Within PBE, orthorhombic CrMoO₈Ti₂ [Imm2] is found to have a volume of 10.7 Å³/atom.